| crystal | symmetry | theory | result |
|---|---|---|---|
| AuTaO₄ | P-1, #2 | r2SCAN+U | unit cell volume (Z = 2) 157.3 Å³ |
| NaAgCdF₄ | Imma, #74 | r2SCAN | unit cell volume 440.2 Å³; number of atoms in the cell 28 |